{"formula": "Sc₂CO", "sg": "P4/mmm", "xc": "r2SCAN", "r2SCAN resistivity of a square wire of width 8 nm at 300 K [μΩ-cm]": 45.6}
{"formula": "Sc3SnB", "sg": "Pm-3m", "xc": "r2SCAN", "r2SCAN resistivity of a square wire of width 8 nm at 300 K [μΩ-cm]": 134.7}
{"formula": "spinel CuRh₂S₄", "xc": "r2SCAN", "r2SCAN resistivity of a square wire of width 8 nm at 300 K [μΩ-cm]": 226.9}
{"formula": "Ti₂B₂C", "sg": "P6₃/mmc", "xc": "r2SCAN", "r2SCAN resistivity of a square wire of width 8 nm at 300 K [μΩ-cm]": 29.2}
{"formula": "Na₂Cd₂SnAs", "sg": "P4mm", "xc": "r2SCAN", "r2SCAN resistivity of a square wire of width 8 nm at 300 K [μΩ-cm]": 25.0}
{"formula": "MgRhTe", "sg": "F-43m", "xc": "r2SCAN", "r2SCAN resistivity of a square wire of width 8 nm at 300 K [μΩ-cm]": 35.1}
{"formula": "ε-Au₃In", "xc": "r2SCAN", "r2SCAN resistivity of a square wire of width 8 nm at 300 K [μΩ-cm]": 19.6}
{"formula": "NiPdBe₂", "sg": "P4/mmm", "xc": "r2SCAN", "r2SCAN resistivity of a square wire of width 8 nm at 300 K [μΩ-cm]": 18.1}
{"formula": "BaInSn", "sg": "P-6m2", "xc": "r2SCAN", "r2SCAN resistivity of a square wire of width 8 nm at 300 K [μΩ-cm]": 86.1}
{"formula": "BaZn₂Sn₂", "sg": "P4/nmm", "xc": "r2SCAN", "r2SCAN resistivity of a square wire of width 8 nm at 300 K [μΩ-cm]": 38.2}
{"formula": "Sr₂Pt₂Cd", "sg": "Immm", "xc": "r2SCAN", "r2SCAN resistivity of a square wire of width 8 nm at 300 K [μΩ-cm]": 24.6}